First-principles data

Within r²SCAN+U, KTlWF6 (P-31c, trigonal) is found to have an energy above hull of 34 meV/atom and a density of 5.11 g/cm³.

Within r²SCAN+rVV10 shifted to the HSE06 gap, Ca6Pb2NCl (Fm-3m, cubic) is found to have a refractive index at long wavelengths of 4.01, an electronic permittivity of 16.1, a refractive index at 589 nm of 3.84, an onset of direct absorption at 1 per μm of 0.50 eV, a calculated onset above band gap of 0.01 eV and an onset of direct absorption at 10 per μm of 1.07 eV.